{"compound": "CrFeRuGe", "space_group": "F-43m", "method": "DFT (r2SCAN)", "E_above_hull [meV atom⁻¹]": 153, "atomization energy per atom [eV per atom]": 4.61, "DOS at the Fermi level [per eV per atom]": 0.08, "bare electronic specific heat coefficient γ [mJ/(mol K²)]": 0.80, "mass density [g/cm³]": 9.38}
{"compound": "Pd13Tl9", "space_group": "#164", "method": "DFT (r2SCAN)", "E_above_hull [meV atom⁻¹]": 21, "atomization energy per atom [eV per atom]": 3.52, "DOS at the Fermi level [per eV per atom]": 0.30, "bare electronic specific heat coefficient γ [mJ/(mol K²)]": 15.4, "mass density [g/cm³]": 13.18, "SOC-corrected formation energy [eV per atom]": -0.255}
{"compound": "DyZn3", "space_group": "#62", "method": "DFT (r2SCAN)", "E_above_hull [meV atom⁻¹]": 0.0, "DOS at the Fermi level [per eV per atom]": 0.42, "bare electronic specific heat coefficient γ [mJ/(mol K²)]": 3.96, "mass density [g/cm³]": 8.34}
{"compound": "Sc5O5N", "space_group": "#12", "method": "DFT (r2SCAN)", "E_above_hull [meV atom⁻¹]": 47, "atomization energy per atom [eV per atom]": 6.85, "DOS at the Fermi level [per eV per atom]": 0.25, "bare electronic specific heat coefficient γ [mJ/(mol K²)]": 6.6, "mass density [g/cm³]": 4.14}
{"compound": "CaLaAg4", "space_group": "F-43m", "method": "DFT (r2SCAN)", "E_above_hull [meV atom⁻¹]": 76, "atomization energy per atom [eV per atom]": 3.13, "DOS at the Fermi level [per eV per atom]": 0.59, "bare electronic specific heat coefficient γ [mJ/(mol K²)]": 8.28, "mass density [g/cm³]": 7.43}
{"compound": "Ti2PdPtZn4", "space_group": "P-4m2", "method": "DFT (r2SCAN)", "E_above_hull [meV atom⁻¹]": 44, "atomization energy per atom [eV per atom]": 3.64, "DOS at the Fermi level [per eV per atom]": 0.44, "bare electronic specific heat coefficient γ [mJ/(mol K²)]": 8.40, "mass density [g/cm³]": 9.42, "SOC-corrected formation energy [eV per atom]": -0.505}
{"compound": "Fe2Co3Zn", "space_group": "#65", "method": "DFT (r2SCAN)", "E_above_hull [meV atom⁻¹]": 54, "atomization energy per atom [eV per atom]": 4.28, "DOS at the Fermi level [per eV per atom]": 0.42, "bare electronic specific heat coefficient γ [mJ/(mol K²)]": 5.94, "mass density [g/cm³]": 8.49}
{"compound": "Sr2PdSi2", "space_group": "C2/m", "method": "DFT (r2SCAN)", "E_above_hull [meV atom⁻¹]": 66, "atomization energy per atom [eV per atom]": 4.04, "DOS at the Fermi level [per eV per atom]": 0.54, "bare electronic specific heat coefficient γ [mJ/(mol K²)]": 6.40, "mass density [g/cm³]": 4.47}
{"compound": "RuRh5Al6", "space_group": "#71", "method": "DFT (r2SCAN)", "E_above_hull [meV atom⁻¹]": 0.0, "atomization energy per atom [eV per atom]": 5.72, "DOS at the Fermi level [per eV per atom]": 0.15, "bare electronic specific heat coefficient γ [mJ/(mol K²)]": 4.1, "mass density [g/cm³]": 8.17}
{"compound": "VNiRhGa", "space_group": "F-43m", "method": "DFT (r2SCAN)", "E_above_hull [meV atom⁻¹]": 59, "atomization energy per atom [eV per atom]": 4.82, "DOS at the Fermi level [per eV per atom]": 1.03, "bare electronic specific heat coefficient γ [mJ/(mol K²)]": 9.72, "mass density [g/cm³]": 9.05}
{"compound": "Ca2Pd3PtAl4", "space_group": "#115", "method": "DFT (r2SCAN)", "E_above_hull [meV atom⁻¹]": 44, "atomization energy per atom [eV per atom]": 4.52, "DOS at the Fermi level [per eV per atom]": 0.47, "bare electronic specific heat coefficient γ [mJ/(mol K²)]": 11.0, "mass density [g/cm³]": 6.19, "SOC-corrected formation energy [eV per atom]": -0.859}
{"compound": "Ce8C4O3", "space_group": "#12", "method": "DFT (r2SCAN)", "E_above_hull [meV atom⁻¹]": 20, "atomization energy per atom [eV per atom]": 6.15, "DOS at the Fermi level [per eV per atom]": 0.96, "bare electronic specific heat coefficient γ [mJ/(mol K²)]": 33.9, "mass density [g/cm³]": 7.49}
{"compound": "Ag3Sb4F24", "space_group": "#220", "method": "DFT (r2SCAN)", "E_above_hull [meV atom⁻¹]": 0.0, "atomization energy per atom [eV per atom]": 3.53, "DOS at the Fermi level [per eV per atom]": 0.38, "bare electronic specific heat coefficient γ [mJ/(mol K²)]": 27.9, "mass density [g/cm³]": 4.47, "SOC-corrected formation energy [eV per atom]": -2.234}
{"compound": "MoPdPt6", "space_group": "#123", "method": "DFT (r2SCAN)", "E_above_hull [meV atom⁻¹]": 0.0, "atomization energy per atom [eV per atom]": 5.68, "DOS at the Fermi level [per eV per atom]": 0.87, "bare electronic specific heat coefficient γ [mJ/(mol K²)]": 16.48, "mass density [g/cm³]": 18.79, "SOC-corrected formation energy [eV per atom]": -0.193}
{"compound": "CdSc3(BO3)4", "space_group": "#155", "method": "DFT (r2SCAN)", "E_above_hull [meV atom⁻¹]": 62, "atomization energy per atom [eV per atom]": 6.46, "DOS at the Fermi level [per eV per atom]": 0.23, "bare electronic specific heat coefficient γ [mJ/(mol K²)]": 10.8, "mass density [g/cm³]": 3.68}
{"compound": "La8AuAl2", "space_group": "C2/m", "method": "DFT (r2SCAN)", "E_above_hull [meV atom⁻¹]": 34, "atomization energy per atom [eV per atom]": 4.15, "DOS at the Fermi level [per eV per atom]": 0.83, "bare electronic specific heat coefficient γ [mJ/(mol K²)]": 21.6, "mass density [g/cm³]": 6.49, "SOC-corrected formation energy [eV per atom]": -0.332}
{"compound": "CrNi3Pt12", "space_group": "#123", "method": "DFT (r2SCAN)", "E_above_hull [meV atom⁻¹]": 9, "atomization energy per atom [eV per atom]": 5.50, "DOS at the Fermi level [per eV per atom]": 1.29, "bare electronic specific heat coefficient γ [mJ/(mol K²)]": 48.6, "mass density [g/cm³]": 18.5, "SOC-corrected formation energy [eV per atom]": -0.144}
{"compound": "Zr3Au2In", "space_group": "#123", "method": "DFT (r2SCAN)", "E_above_hull [meV atom⁻¹]": 45, "atomization energy per atom [eV per atom]": 4.89, "DOS at the Fermi level [per eV per atom]": 0.80, "bare electronic specific heat coefficient γ [mJ/(mol K²)]": 11.34, "mass density [g/cm³]": 10.65, "SOC-corrected formation energy [eV per atom]": -0.525}
{"compound": "V6O11F", "space_group": "#5", "method": "r²SCAN+U", "E_above_hull [meV atom⁻¹]": 6, "DOS at the Fermi level [per eV per atom]": 0.21, "bare electronic specific heat coefficient γ [mJ/(mol K²)]": 8.8, "mass density [g/cm³]": 4.62}
{"compound": "ZnPt2AuO6", "space_group": "#65", "method": "DFT (r2SCAN)", "E_above_hull [meV atom⁻¹]": 72, "atomization energy per atom [eV per atom]": 4.00, "DOS at the Fermi level [per eV per atom]": 0.25, "bare electronic specific heat coefficient γ [mJ/(mol K²)]": 5.9, "mass density [g/cm³]": 10.69, "SOC-corrected formation energy [eV per atom]": -0.689}
{"compound": "ZrNi8Au3", "space_group": "#160", "method": "DFT (r2SCAN)", "E_above_hull [meV atom⁻¹]": 95, "atomization energy per atom [eV per atom]": 4.55, "DOS at the Fermi level [per eV per atom]": 0.71, "bare electronic specific heat coefficient γ [mJ/(mol K²)]": 20.2, "mass density [g/cm³]": 12.36, "SOC-corrected formation energy [eV per atom]": -0.131}
{"compound": "Ca4Cu", "space_group": "#12", "method": "DFT (r2SCAN)", "E_above_hull [meV atom⁻¹]": 48, "atomization energy per atom [eV per atom]": 2.45, "DOS at the Fermi level [per eV per atom]": 0.81, "bare electronic specific heat coefficient γ [mJ/(mol K²)]": 9.60, "mass density [g/cm³]": 2.13}
{"compound": "ScAgAu2Zn2", "space_group": "#164", "method": "DFT (r2SCAN)", "E_above_hull [meV atom⁻¹]": 21, "atomization energy per atom [eV per atom]": 3.22, "DOS at the Fermi level [per eV per atom]": 0.40, "bare electronic specific heat coefficient γ [mJ/(mol K²)]": 5.58, "mass density [g/cm³]": 10.95, "SOC-corrected formation energy [eV per atom]": -0.457}
{"compound": "Th5BS4", "space_group": "#87", "method": "DFT (r2SCAN)", "E_above_hull [meV atom⁻¹]": 9, "atomization energy per atom [eV per atom]": 6.51, "DOS at the Fermi level [per eV per atom]": 0.50, "bare electronic specific heat coefficient γ [mJ/(mol K²)]": 11.9, "mass density [g/cm³]": 9.22, "SOC-corrected formation energy [eV per atom]": -1.726}
{"compound": "BaSr2Ca5", "space_group": "#55", "method": "DFT (r2SCAN)", "E_above_hull [meV atom⁻¹]": 21, "atomization energy per atom [eV per atom]": 1.99, "DOS at the Fermi level [per eV per atom]": 0.60, "bare electronic specific heat coefficient γ [mJ/(mol K²)]": 11.36, "mass density [g/cm³]": 2.17}
{"compound": "PdAgAl2", "space_group": "Fm-3m", "method": "DFT (r2SCAN)", "E_above_hull [meV atom⁻¹]": 79, "atomization energy per atom [eV per atom]": 3.98, "DOS at the Fermi level [per eV per atom]": 0.20, "bare electronic specific heat coefficient γ [mJ/(mol K²)]": 1.84, "mass density [g/cm³]": 7.42}
{"compound": "Nb2AuAl", "space_group": "#123", "method": "DFT (r2SCAN)", "E_above_hull [meV atom⁻¹]": 34, "atomization energy per atom [eV per atom]": 5.29, "DOS at the Fermi level [per eV per atom]": 0.63, "bare electronic specific heat coefficient γ [mJ/(mol K²)]": 5.96, "mass density [g/cm³]": 10.06, "SOC-corrected formation energy [eV per atom]": -0.348}
{"compound": "Sc3O", "space_group": "#167", "method": "DFT (r2SCAN)", "E_above_hull [meV atom⁻¹]": 38, "atomization energy per atom [eV per atom]": 5.30, "DOS at the Fermi level [per eV per atom]": 0.96, "bare electronic specific heat coefficient γ [mJ/(mol K²)]": 9.08, "mass density [g/cm³]": 3.54}
{"compound": "La3Ga2Ge3", "space_group": "#63", "method": "DFT (r2SCAN)", "E_above_hull [meV atom⁻¹]": 12, "atomization energy per atom [eV per atom]": 4.51, "DOS at the Fermi level [per eV per atom]": 0.31, "bare electronic specific heat coefficient γ [mJ/(mol K²)]": 5.84, "mass density [g/cm³]": 6.66}
{"compound": "VMnCoRu", "space_group": "F-43m", "method": "DFT (r2SCAN)", "E_above_hull [meV atom⁻¹]": 52, "atomization energy per atom [eV per atom]": 4.95, "DOS at the Fermi level [per eV per atom]": 0.24, "bare electronic specific heat coefficient γ [mJ/(mol K²)]": 2.32, "mass density [g/cm³]": 8.65}
{"compound": "Nb2V3Pt", "space_group": "#194", "method": "DFT (r2SCAN)", "E_above_hull [meV atom⁻¹]": 10, "atomization energy per atom [eV per atom]": 5.78, "DOS at the Fermi level [per eV per atom]": 0.95, "bare electronic specific heat coefficient γ [mJ/(mol K²)]": 13.38, "mass density [g/cm³]": 9.66, "SOC-corrected formation energy [eV per atom]": -0.360}
{"compound": "YPdPtAg", "space_group": "#47", "method": "DFT (r2SCAN)", "E_above_hull [meV atom⁻¹]": 49, "atomization energy per atom [eV per atom]": 4.97, "DOS at the Fermi level [per eV per atom]": 0.18, "bare electronic specific heat coefficient γ [mJ/(mol K²)]": 1.68, "mass density [g/cm³]": 11.55, "SOC-corrected formation energy [eV per atom]": -0.760}